r2SCAN gives Co3H (P6_3/mmc) a unit cell volume of 67.68 Å³ and a number of atoms in the cell of 8.
r2SCAN+rVV10 gives MoH2F8 (P1) a volume of the conventional unit cell of 268.6 Å³ and a number of atoms in the cell of 22.
PBEsol predicts that WV2MoO10 (P-4) has a cell volume of 192.3 Å³, a number of formula units Z of 1 and a volume per atom of 13.73 Å³.
PET-MAD-S 1.6 (machine-learned potential) predicts that NaCl-type mercury telluride has a volume of the conventional unit cell of 227.3 Å³ and a number of atoms in the cell of 8.